With r²SCAN, we obtain for kurgantaite SrCaB5O9Cl·H2O a 1D u_rms(Sr) at 0 K of 0.046 Å, a 1D u_rms(Ca) at 0 K of 0.051 Å, a 1D u_rms(H) at 0 K of 0.141 Å, a 1D u_rms(B) at 0 K of 0.051 Å, a 1D u_rms(O) at 0 K of 0.056 Å and a 1D u_rms(Cl) at 0 K of 0.063 Å. Calculations on TlEuOs2O8 (C2/c, monoclinic) with HSE yield a calculated direct band gap of 0.38 eV. With r2SCAN+D3(BJ)-ATM, we obtain for the (100) surface of CuGa2AsSe2 (Cmc21) (11.9 Å film) a γ_surf of 0.41 J/m². Calculations on VB4O7 (Cmcm, orthorhombic) with r2SCAN+U yield an rms displacement u_rms of V along [100] at T = 298 K of 0.055 Å, a b-axis RMS displacement of V at 298 K of 0.072 Å, a root-mean-square displacement of vanadium along the c axis at 298 K of 0.052 Å, an rms displacement u_rms of B along [100] at T = 298 K of 0.057 Å, a b-axis RMS displacement of B at 298 K of 0.058 Å and a root-mean-square displacement of boron along the c axis at 298 K of 0.058 Å. Calculations on Mn2WGe (Pmmm, orthorhombic) with r²SCAN yield a minimum Mn–Ge interatomic distance of 2.63 Å and a minimum Mn–W interatomic distance of 2.66 Å. With r2SCAN with spin–orbit coupling, we obtain for electrons as charge carriers in AsSe2 (C2/m, monoclinic) (remark: The undoped crystal's own electrons and holes change the coefficient by 10 μV/K or more up to 10¹⁹ per cm³ at 900 K, and the second set's often at heavier doping and lower temperature too. Those values hang on the gap, and on giving electrons and holes the same relaxation time. r2SCAN usually makes a gap too narrow. HSE06 gives these bands a gap of 1.08 eV) a maximum power factor per unit relaxation time (PF/τ) at room temperature of 5.9 ×10¹⁰ W/(m K² s), a maximum power factor per unit relaxation time (PF/τ) at 600 K of 19 ×10¹⁰ W/(m K² s) and a maximum power factor per unit relaxation time (PF/τ) at 900 K of 36 ×10¹⁰ W/(m K² s). With r²SCAN, we obtain for Fe2Ni9Rh (P4/mmm, tetragonal) a D(EF) of 0.89 per eV per atom. Calculations on IrRhCdGa (F-43m) with r²SCAN yield a softest optical mode frequency at q = 0 (negative if unstable) of 144.3 cm-1. Calculations on IrH7F12 (C2/m, monoclinic) with r2SCAN+rVV10 yield a net spin moment of 0.00 Bohr magnetons per atom. Calculations on MnIn (P4/mmm, tetragonal) with HSE yield a mean density of states in a window of roughly ±0.4 eV centred on EF of 0.329 states/eV per atom, a spin polarization ratio near the Fermi energy of -10.62 % and a largest local magnetic moment (spin contribution) of 4.485 μ_B. With HSE, we obtain for Tl3Ce2PrS6 (C2/m, monoclinic) (remark: 4f levels left out) a calculated direct band gap of 2.74 eV. Calculations on Pb8Te (I4/mmm, tetragonal) with r²SCAN yield a hyperbolic window width of 0.00 eV and a mean imaginary part of the interband dielectric function from 800 to 2500 nm of 60. With r2SCAN+rVV10, we obtain for Cs5SiAs3 (Pnma, orthorhombic) a shear modulus of elasticity of 8.3 GPa, a tensile modulus of 21.6 GPa, a Poisson's ratio of 0.30, a theoretical density of 4.47 g cm⁻³, an inverse volume compressibility of 17.5 GPa and an elastic anisotropy (universal index) of 0.33. Calculations on BaLaAgSe2S (Cmcm) (at 300 K) with r2SCAN+rVV10 yield a median heat-carrier MFP of 22 nm, a median group velocity of heat-carrying phonons of 1.8 km/s and a median heat-carrier lifetime of 13 ps. Calculations on BaAl2S4 (I422, tetragonal) with GGA-PBEsol yield an elastic stiffness constant C33 of 106.6 GPa, an elastic stiffness constant C44 of 21.16 GPa, a Poisson's ratio (Voigt–Reuss–Hill average) of 0.257, a longitudinal wave speed cL in a polycrystal of 4.587 km/s, a transverse acoustic velocity vT in polycrystalline form of 2.622 km/s and a Debye temperature from elastic constants of 297.4 K. Calculations on NbO2F (Ima2, orthorhombic) with r²SCAN yield a highest linear electro-optical (Pockels) coefficient of 62.3 pm/V, a maximum electro-optic figure of merit n³r of 664 pm/V and a highest n³r normalized by the relative permittivity in the field direction of 18.3 pm/V. Calculations on Y2Be2GeO7 (P-421m, tetragonal) (at 600 K) with r²SCAN yield a κph of 2.9 W m-1 K-1, a monoisotopic lattice thermal conductivity of 2.9 W m-1 K-1, a lattice contribution to the thermal conductivity with 100 nm grains of 2.4 W m-1 K-1, a phononic thermal diffusivity of 0.86 mm²/s, a constant-volume heat capacity of 3.38 MJ/(m³ K) and an anharmonic phonon linewidth as a percentage of phonon frequency (weighted by heat capacity) of 4.5. Calculations on CaSiF6 (R-3) (-2% uniaxial strain along [0001]) with LDA yield a calculated direct gap Eg,dir of 7.284 eV. Calculations on a vacancy on the O sublattice in wurtzite BeO with HSE yield a net magnetic moment of the defect with charge +2 of 0 μ_B, a net magnetic moment of the defect with charge +1 of 1 μ_B, a net magnetic moment of the defect with charge 0 of 0 μ_B and a net magnetic moment of the defect with charge -2 of 0 μ_B. Calculations on MnPt3Ga2 (P-3m1) with r2SCAN+rVV10 (remark: not the ground state) yield a cell volume per atom of 14.8 Å^3/atom. With r²SCAN, we obtain for Sc3NbO (Pm-3m, cubic) a shear modulus of elasticity of 50.3 GPa, a tensile modulus of 130 GPa, a Poisson's ratio of 0.29, a theoretical density of 4.66 g cm⁻³, an inverse volume compressibility of 106 GPa and an elastic anisotropy (universal index) of 1.2. Calculations on Ba2InGe2 (P4/mbm, tetragonal) with r²SCAN yield a dNN(Ge–Ge) of 2.54 Å, a minimum In–Ge interatomic distance of 3.11 Å and a minimum Ba–Ge interatomic distance of 3.44 Å. Calculations on electrons as charge carriers in Cd3ZnO4 (Pmn21, orthorhombic) with HSE06 with spin–orbit coupling yield a thermopower S with 1e+18 carriers/cm³ at 900 K of -425 μV K⁻¹, a thermopower S with 1e+19 carriers/cm³ at 900 K of -234 μV K⁻¹ and a thermopower S with 1e+20 carriers/cm³ at 900 K of -88 μV K⁻¹. Calculations on CrAsS3 (Pnma, orthorhombic) with r2SCAN+rVV10 (remark: without LO-TO splitting) yield a highest Γ-point phonon frequency of 393 cm-1. With r2SCAN+DMFT at 600 K with U = 6 eV, J = 0.45 eV and a fixed double counting, we obtain for La3Mn4Sn4 (Immm, orthorhombic) (u: 6.0, j: 0.45, double counting: fixed, bands: r2scan, kelvin: 600) a relative resistivity variation (assumed scattering rate 1/τ → 0.1/τ) of 2 %, a DMFT-calculated S²/ρ in the PM phase at 600 K of 0.6 μW/(cm K²) and an electronic thermal conductivity κe in the paramagnetic state at 600 K from DMFT of 5.0 W m-1 K-1. With r²SCAN, we obtain for orthorhombic MgGeN2 (at 300 K) a κL along a of 63 W m-1 K-1, a κL,b of 66 W m-1 K-1 and a lattice thermal conductivity along the c axis of 68 W m-1 K-1. Calculations on Fr2Te (Fm-3m, cubic) with r2SCAN+rVV10 yield a minimum Fr–Te interatomic distance of 3.90 Å. With r²SCAN, we obtain for the (010) surface of Mg2ZnTe3 (Cmc21) a γ_surf of 0.32 J/m². Calculations on the Sr3GaN3(10-10) surface (P63/m, hexagonal) (outermost layer Sr, subsurface N and Sr) with r²SCAN yield a γ_surf of 1.05 J/m². Calculations on Ac2PaSnN5 (Cmc21, orthorhombic) with r²SCAN yield a cell volume per atom of 16.7 Å^3/atom. With r²SCAN, we obtain for Ru6ZnGa5 (Cmmm, orthorhombic) an intraband plasma frequency of 6.47 eV, an RMS Fermi velocity of 5.26 ×10⁵ m/s, a ρλ of 7.16 ×10⁻¹⁶ Ω m², a lowest free-carrier plasma energy of 6.22 eV, a max. plasma freq. of 6.67 eV and a product of bulk resistivity and mean free path (ρ0λ) along the optimal axis of 6.83 ×10⁻¹⁶ Ω m². With r2SCAN+rVV10, we obtain for Y2ScZrBi4 (P2/m, monoclinic) a real part ε1 of the complex permittivity for 633 nm light of 10 and an ε2 at 633 nm of 17.